Simulation summary

DFT-PBEsol run on CdAs₂O₆ [P3̄1m, no. 162] finished: calculated direct band gap = 2.479 eV
PBEsol+D3(BJ) run on GaSe, isolated sheet, two layers, parallel, Se over Se finished: calculated direct band gap = 1.925 eV